| Compound | Space group | Functional | Result |
|---|---|---|---|
| Ru<sub>2</sub>Sb<sub>2</sub>TaV | Pm, No. 6 | r²SCAN | electrons per atom (filled shells, Ta 5d) 3.9; band centre from the valence band top (filled shells, Ta 5d) -2.28 eV; electrons per atom (filled shells, V 3d) 3.8; band centre from the valence band top (filled shells, V 3d) -1.45 eV; electrons per atom (filled shells, Ru 4d) 7.5; band centre from the valence band top (filled shells, Ru 4d) -2.53 eV |
| InNbRh<sub>2</sub> | I4/mmm, No. 139 | r²SCAN | absorption of a small sphere in water (400 to 700 nm) 8.2 μm²/μm³; absorption of a small sphere in water (700 to 1350 nm) 4.0 μm²/μm³ |
| Ac<sub>6</sub>O<sub>12</sub>Tc | R-3, No. 148 | r²SCAN | effective density of valence states at 300 K 1.1e+20 per cm³; distance to the next valence band of its spin 1.18 eV; distance to the valence top of the other spin 1.28 eV |
| (101) FGaO surface | P4<sub>1</sub>2<sub>1</sub>2, No. 92 | r²SCAN | surface energy 0.91 J/m² |